Computed values

| Formula | Space group | Functional | Largest equal-time local moment ⟨m_z²⟩^(1/2) from dynamical mean-field theory (DMFT) [μ_B] | Largest long-lived local moment along one axis in paramagnetic DMFT [μ_B] | Paramagnetic DMFT band gap [eV] |
|---|---|---|---|---|---|
| Ba2Mn2O5 | Imma | PBEsol+DMFT at 600 K, paramagnetic | 3.97 | 3.87 | 0.0 |